Calculated properties

DFT-r2SCAN run on Ni6Sc12Ge (Im-3, #204) finished: N_3d(EF) of Sc in states/(eV·Sc atom) = 1.27, N_3d(EF) of Ni in states/(eV·Ni atom) = 0.46, N_4s(EF) of Ge in states/(eV·Ge atom) = 0.009, N_4p(EF) of Ge in states/(eV·Ge atom) = 0.26